First-principles data

compound, symmetry, theory, result, experiment
clerite (MnSb₂S₄), -, DFT-r2SCAN, energy above the convex hull 12 meV per atom; cohesive energy 3.40 eV per atom; theoretical density 4.38 g/cm^3; E_form (SOC) -0.518 eV per atom, "density 4.512 g/cm³ (single crystal, 295 K, X-ray density, single-crystal X-ray diffraction)"
(H3O)TcO4, P1, r2SCAN+rVV10, energy above the convex hull 0.0 meV per atom; cohesive energy 4.35 eV per atom; theoretical density 3.04 g/cm^3, -
RbTl₂BiBr₆, "R3, #146", r2SCAN+rVV10, energy above the convex hull 61 meV per atom; cohesive energy 2.78 eV per atom; theoretical density 5.09 g/cm^3; E_form (SOC) -1.011 eV per atom, -
BaGaH₄I, "C2/m, #12", DFT-r2SCAN, energy above the convex hull 30 meV per atom; cohesive energy 2.83 eV per atom; theoretical density 3.97 g/cm^3; E_form (SOC) -0.613 eV per atom, -
C₄H₁₀N₂O, "P2₁/c, #14", r2SCAN+rVV10, energy above the convex hull 53 meV per atom; cohesive energy 4.27 eV per atom; theoretical density 1.32 g/cm^3, -
BeSiO₃, "Ibam, #72", DFT-r2SCAN, energy above the convex hull 28 meV per atom; cohesive energy 6.38 eV per atom; theoretical density 2.69 g/cm^3, -
Fr₂KGdBr₆, "Fm-3m, #225", r2SCAN+rVV10, energy above the convex hull 9 meV per atom; theoretical density 4.63 g/cm^3; E_form (SOC) -2.078 eV per atom, -
CsCeAuS₃, "P2₁/m, #11", r2SCAN+rVV10, energy above the convex hull 71 meV per atom; cohesive energy 4.46 eV per atom; theoretical density 5.47 g/cm^3; E_form (SOC) -1.429 eV per atom, -
CaLa₂O₄, "Pnma, #62", DFT-r2SCAN, energy above the convex hull 131 meV per atom; cohesive energy 6.46 eV per atom; theoretical density 5.71 g/cm^3, -
Mg₂NF, "R-3m, #166", DFT-r2SCAN, energy above the convex hull 104 meV per atom; cohesive energy 4.19 eV per atom; theoretical density 3.08 g/cm^3, "Mg2NF (tetragonal, I41/amd): density 3.07 g/cm³ (X-ray density, powder X-ray diffraction)"
FrRbAg₂Po₂, "P-3m1, #164", r2SCAN+rVV10, energy above the convex hull 7 meV per atom; theoretical density 6.87 g/cm^3; E_form (SOC) -0.537 eV per atom; electronic density of states N(EF) with SO coupling 0.001 per eV per atom, -
CaYb₂O₄, "Pnma, #62", DFT-r2SCAN, energy above the convex hull 40 meV per atom; cohesive energy 5.86 eV per atom; theoretical density 8.08 g/cm^3; E_form (SOC) -3.393 eV per atom, "density 7.97 g/cm³ (CaFe2O4 type, X-ray density, X-ray diffraction)"
LaAc₂NpO₈, "P2/m, #10", DFT-r2SCAN, energy above the convex hull 27 meV per atom; cohesive energy 6.55 eV per atom; theoretical density 8.54 g/cm^3; E_form (SOC) -3.404 eV per atom, -
K₃Ca₂BiO₆, "C2/m, #12", DFT-r2SCAN, energy above the convex hull 0.0 meV per atom; cohesive energy 4.25 eV per atom; theoretical density 4.42 g/cm^3; E_form (SOC) -2.038 eV per atom, -
Li₃Mn₂Cl₇, "Cmc2₁, #36", r2SCAN+U, energy above the convex hull 36 meV per atom; theoretical density 2.58 g/cm^3, -
C₄H₃N₃, "Pc, #7", r2SCAN+rVV10, energy above the convex hull 247 meV per atom; cohesive energy 5.15 eV per atom; theoretical density 1.52 g/cm^3, -
Ra3Ta2VO9, P-3m1, r2SCAN+U, energy above the convex hull 0.0 meV per atom; theoretical density 9.56 g/cm^3; E_form (SOC) -3.195 eV per atom, -
Li2Sb(CO3)(PO4), P21/m, DFT-r2SCAN, energy above the convex hull 41 meV per atom; cohesive energy 5.03 eV per atom; theoretical density 3.10 g/cm^3; E_form (SOC) -1.980 eV per atom, -
Na₃US₄, "P2/c, #13", DFT-r2SCAN, energy above the convex hull 0.0 meV per atom; cohesive energy 4.16 eV per atom; theoretical density 3.96 g/cm^3; E_form (SOC) -1.609 eV per atom, -
PtS₆Br₂, "P-1, #2", r2SCAN+rVV10, energy above the convex hull 51 meV per atom; cohesive energy 3.18 eV per atom; theoretical density 4.21 g/cm^3; E_form (SOC) -0.110 eV per atom, -
β-Sr2CrO4, Pna21, r2SCAN+U, energy above the convex hull 0.0 meV per atom; theoretical density 4.70 g/cm^3, -
HgCdPCl₂, "C2/m, #12", r2SCAN+rVV10, energy above the convex hull 19 meV per atom; cohesive energy 2.49 eV per atom; theoretical density 5.87 g/cm^3; E_form (SOC) -0.844 eV per atom, -
Na₂HfBr₆, "P-31m, #162", r2SCAN+rVV10, energy above the convex hull 0.0 meV per atom; cohesive energy 3.67 eV per atom; theoretical density 4.29 g/cm^3; E_form (SOC) -1.683 eV per atom, -
IrBrCl₆, "C2/c, #15", r2SCAN+rVV10, energy above the convex hull 26 meV per atom; cohesive energy 2.56 eV per atom; theoretical density 3.95 g/cm^3; E_form (SOC) -0.461 eV per atom, -
Tl₂NiNp₃O₁₂, "C2/m, #12", DFT-r2SCAN, energy above the convex hull 71 meV per atom; cohesive energy 5.37 eV per atom; theoretical density 7.36 g/cm^3; E_form (SOC) -2.295 eV per atom, -
UI₄Br, "P-1, #2", r2SCAN+rVV10, energy above the convex hull 11 meV per atom; cohesive energy 3.21 eV per atom; theoretical density 5.44 g/cm^3; E_form (SOC) -1.014 eV per atom, -
Cs₂Hg₂ThS₅, "P2/c, #13", r2SCAN+rVV10, energy above the convex hull 5 meV per atom; cohesive energy 3.78 eV per atom; theoretical density 5.76 g/cm^3; E_form (SOC) -1.310 eV per atom, -
Ra₃P₄, "Fdd2, #43", r2SCAN+rVV10, energy above the convex hull 0.0 meV per atom; cohesive energy 3.78 eV per atom; theoretical density 5.91 g/cm^3; E_form (SOC) -1.042 eV per atom, -
TlBiW₂O₈, "C2/c, #15", DFT-r2SCAN, energy above the convex hull 0.0 meV per atom; cohesive energy 5.59 eV per atom; theoretical density 9.02 g/cm^3; E_form (SOC) -1.935 eV per atom, -
MnTh₂Se₅, "C2/c, #15", r2SCAN+rVV10, energy above the convex hull 0.0 meV per atom; cohesive energy 5.48 eV per atom; theoretical density 7.64 g/cm^3; E_form (SOC) -1.763 eV per atom, -
Cs₂ZnSiO₄, "Cmc2₁, #36", DFT-r2SCAN, energy above the convex hull 0.0 meV per atom; cohesive energy 4.66 eV per atom; theoretical density 4.75 g/cm^3, -
ScPaS3, Cmcm, DFT-r2SCAN, energy above the convex hull 0.0 meV per atom; cohesive energy 5.91 eV per atom; theoretical density 5.89 g/cm^3; E_form (SOC) -2.052 eV per atom, -